Computed values

At the PBEsol+DMFT at 600 K with a fixed double counting level, Ti5Ge3 [P63/mcm] shows a magnetic-ion share of the DMFT DOS at the gap edge where that share is smaller (0 if gapless or if a wide band sets the gap) of 0.00 %.
At the SG4 level, GeSi5 [C222] (-1.5% biaxial strain in the (001) plane) shows a cell volume per atom of 19.9 Å³ per atom.
According to DFT-r2SCAN, CsRb3Tl2F6 [C2/m] has an E_f of -2.51 eV/atom.
According to r2SCAN+rVV10, Ra2AsBr [R-3m] has a hole eff. mass (ab plane) of 4.2 m_e and a hole effective mass along the c axis of 14 m_e.
According to r2SCAN+rVV10, the zirconium trialuminide (101) (I4/mmm)/barium titanate (11-20) (R3m) interface has a d_min (film–substrate) of 1.81 Å and an interface dipole of 0.62 eV.
At the DFT-r2SCAN level, Li2Pt2Zn3Al [P-4m2] shows an unscreened free-electron (Drude) plasma energy of 7.58 eV, a minimum unscreened plasma energy over polarizations of 7.52 eV, an energy of the lowest plasmon mode of 14.64 eV, a plasmonic figure of merit −ε′/ε″ at 633 nm of 3.1, a percentage of solar radiation absorbed by an opaque slab of 19 % and a visible transmittance T_vis at a film thickness of 10 nm of 50 %.
According to r2SCAN with spin–orbit coupling, Sn2Ta2O7 [Fd-3m] (remark: The undoped crystal's own electrons and holes change the coefficient by 10 μV/K or more up to 10¹⁸ per cm³ at 900 K, and the second set's often at heavier doping and lower temperature too. Those values hang on the gap, and on giving electrons and holes the same relaxation time. r2SCAN usually makes a gap too narrow. HSE06 gives these bands a gap of 2.27 eV; The holes are so heavy that they may hop rather than move in bands, which the calculation assumes) has a S_undoped(900 K) of -655 uV/K.
At the DFT-r2SCAN level, Am4O4S3 [Amm2] shows a total spin magnetic moment with spin-orbit coupling of 23.35 μB per formula unit.
According to r2SCAN+rVV10, the NbRh3(110) (Pm-3m)/copper germanium selenide (010) (Cc) interface has a d_min (film–substrate) of 2.42 Å and an interface dipole of -0.826 eV.
At the r2SCAN+rVV10 level, BaAg2GeSeS3 [P1] (remark: without LO-TO splitting) shows a highest Γ-point phonon frequency of 387 1/cm.
At the r2SCAN+rVV10 level, Ba3YScS6(12-32) [R-3c] (outermost layer YS (out of Y2S3), subsurface S) shows an occupied surface-state level above the bulk VBM of 0.24 eV and a mean of the two principal surface stresses (tension positive) of 0.5 N/m.
According to r2SCAN+rVV10, Ba2GeBiAs [P21/m] (remark: metallic, and in good metals electrons carry most of the heat) has a K/G of 2.91, a compressional wave velocity of 2.64 km/s, a shear sound velocity of 1.28 km/s, a Debye-averaged speed of sound of 1.44 km/s, a Debye temperature (ΘD) of 130 K and a κph,min of 0.26 W m⁻¹ K⁻¹.
According to r2SCAN with HSE06 band edges, substitutional F on the O site in cubic Zn2Ti3O8 (site 24e at 0.11 0.14 0.39) (remark: further charges may be stable) has a ZPL energy for hole capture by the 0 charge state of 3.87 eV, a reorganization energy for hole capture by the q = 0 defect of 0.80 eV, a mean phonon energy ħω for hole capture at q = 0 of 74 meV, a S (Huang–Rhys, lower bound) for h⁺ capture at q = 0 of 10.8, a classical NMP hole-capture barrier (initial charge state 0) of 2.93 eV and an emission maximum assuming radiative hole capture by a center of charge 0 of 3.06 eV.
At the DFT-r2SCAN level, La3BO3N2 [Pnma] (at 300 K) shows a percentage ratio of third-order to harmonic forces under classical thermal sampling of 13, a percent 4-phonon contribution to τ⁻¹ of heat-carrying phonons of 9 and a percentage contribution of tunneling to thermal conductivity of 16.
At the r2SCAN+U+rVV10 level, Cr(NH3)4ICl2 [C2/m] shows an effective mass of electrons at an angle of 14° to the normal of the (100) plane of 14 m_e, an effective electron mass at 14° to the c direction of 20 m_e and a b-axis electron effective mass of 28 m_e.
According to r2SCAN+rVV10, Rb2Au2P2S6 [C2/m] has a hole effective mass along b of 0.64 m_e, an effective hole mass along a direction tilted 4° from the normal to the a–b plane of 1.9 m_e and a hole effective mass at 4 degrees from the crystallographic a direction of 3.4 m_e.